Computed values

r2SCAN predicts that Ta2Zr4SiC4 (No. 12) (at p = 4 GPa) has a calculated band gap of 0.0 eV.

r2SCAN gives AlPdRhMn (No. 119) a quadrupole coupling size (Al) of 0.852 MHz and a highest NQR line (Al) of 0.256 MHz.

r2SCAN+rVV10 predicts that Mo2CeO8 (No. 164) has a volume of 15 Å³/atom.

r2SCAN predicts that Rh3NiTi8 (No. 123) has a mean Bader charge (Ni) of -1.44 e and a mean Bader charge (Rh) of -1.60 e.

HSE06 gives V15TiO24 (No. 1) a sizes of the largest moments within atomic spheres (V) of 1.75 μB.

PBE0 gives Ca on Hf's site next to W on Hf's site in monoclinic HfO2 (P21/c) a transition level above valence band (0/-1) of 3.70 eV, a transition level above valence band (-1/-2) of 4.37 eV and a transition level above valence band (-2/-3) of 5.79 eV.

r2SCAN gives RhAsP (No. 14) a field gradient Vzz (Rh) of 7.30 ×10²¹ V/m², a field gradient's asymmetry (Rh) of 0.80, a field gradient Vzz (As) of -15.6 ×10²¹ V/m², a field gradient's asymmetry (As) of 0.78, a quadrupole coupling size (As) of 117 MHz and a highest NQR line (As) of 64.4 MHz.

r2SCAN predicts that Cs2PaB2O6 (No. 166) has a net moment of 0.0 μB/atom.

r2SCAN+rVV10 gives amorphous Hf59Zr41 oxide (remark: a learned potential made the glass) a Cahill-Pohl minimum thermal conductivity at 300 K of 0.97 W/(m K), a Cahill-Pohl minimum thermal conductivity at high temperature of 1.1 W/(m K), a longitudinal speed of sound of 5.20 km/s and a transverse speed of sound of 2.69 km/s.

vdW-DF-cx gives Ta3Hg (Pm-3n) a bulk modulus of 200 GPa.

r2SCAN predicts that Rh3MoV2 (No. 123) has a mean interband ε2 from 800 to 2500 nm of 36.

PBEsol predicts that AlIrCoTi (No. 93) has a calculated band gap of 0.0 eV.

optPBE-vdW gives AgCu2I4 (P-42m) (+2.4% biaxial strain in the (001) plane, other dimensions held) a density of states within about 0.2 eV of the Fermi level of 0.850 states/eV per atom.

r2SCAN + SOC predicts that B2 GaRh (No. 221) (remark: The undoped crystal's own electrons and holes change the coefficient by 10 μV/K or more up to 10²¹ per cm³ at 300 K, up to 10²¹ at 600 K and up to 10²¹ at 900 K, and the second set's often at heavier doping and lower temperature too. Those values, of which some even have their sign reversed, hang on the overlap, and on giving electrons and holes the same relaxation time. HSE06 gives these bands no gap) has a undoped conductivity over relaxation time (300 K) of 560 ×10¹⁸ per Ω m s, a undoped conductivity over relaxation time (600 K) of 560 ×10¹⁸ per Ω m s and a undoped conductivity over relaxation time (900 K) of 560 ×10¹⁸ per Ω m s.

r2SCAN+rVV10 gives C14H26Cl8Cu2N4O2 (No. 2) a field gradient Vzz (Cu) of 18.4 ×10²¹ V/m², a field gradient's asymmetry (Cu) of 0.47, a quadrupole coupling size (Cu) of 98.1 MHz, a highest NQR line (Cu) of 50.8 MHz, a field gradient Vzz (O) of -12.0 ×10²¹ V/m² and a field gradient's asymmetry (O) of 0.68.

r2SCAN+rVV10 gives ZrAuKTe3 (No. 11) a field gradient Vzz (K) of 0.66 ×10²¹ V/m², a field gradient's asymmetry (K) of 0.62, a quadrupole coupling size (K) of 0.968 MHz, a highest NQR line (K) of 0.514 MHz, a field gradient Vzz (Zr) of -4.65 ×10²¹ V/m² and a field gradient's asymmetry (Zr) of 0.19.